Lu₂BeO₄ [C2/m, #12] was studied in a learned potential, quasi-harmonic to first order, at constant pressure, on a structure that the potential relaxed and DFT didn't, where its molar heat capacity C_p at 300 K using a machine-learning force field equals 135.1 J/(mol K).

TbBO3 [C2/c] was studied in a learned potential, quasi-harmonic to first order, at constant pressure, on a structure that the potential relaxed and DFT didn't, where its molar heat capacity C_p at 300 K using a machine-learning force field equals 79.5 J/(mol K).